Calculated properties

Within r2SCAN meta-GGA, CaMg2RuH8 (space group P-3m1) is found to have an E$_{hull}$ of 20 meV per atom, a cohesive energy of 3.01 eV per atom and a volumetric mass density of 2.88 g/cm^3. WTaCa$_2$O$_6$ (space group P2$_1$/c, No. 14) was studied in r2SCAN+U, where its 5d-projected electron count per Ta site in the occupied bands equals 2.4, its occupied Ta 5d band center relative to the valence band maximum equals -5.78 eV, its 5d-projected electron count per W site in the occupied bands equals 4.0, its occupied W 5d band center relative to the valence band maximum equals -3.04 eV, its 2p-projected electron count per O site in the occupied bands equals 5.1 and its occupied O 2p band center relative to the valence band maximum equals -4.43 eV. Within HSE06 hybrid DFT, CoLa$_3$Ge$_3$ (space group C2/m, No. 12) is found to have a computed E$_{gap}$ of 0.00 eV. AlNiHo (space group P$\bar{6}$2m, No. 189) was studied in r2SCAN meta-GGA, where its R at λ = 450 nm equals 54 %, its R at λ = 550 nm equals 55 %, its R at λ = 633 nm equals 51 % and its R at λ = 650 nm equals 49 %.